DFT results

HSE06 hybrid DFT gives the Fe-Co-Ni compound Fe3Co3Ni4 in P3m1, #156 a cell volume of 117.6 Å³, a number of formula units Z of 1 and a volume per atom of 11.76 Å³.